DFT results

crystal  symmetry  theory  remark  result
Mo$_{7}$La$_{7}$O$_{30}$  R-3  r2SCAN+U  -  frequency of the highest phonon mode 877 cm⁻¹; average phonon frequency 351 cm⁻¹; first-moment Debye temperature 673 K; max. phononic bandgap width 22 cm⁻¹; energy of zero-point lattice vibrations 65.3 meV/atom; heat capacity per unit mass at constant volume and 298 K 0.397 J/g·K
AgAsSeS  Pm  r2SCAN  may be too low, without LO-TO splitting  frequency of the highest phonon mode 412 cm⁻¹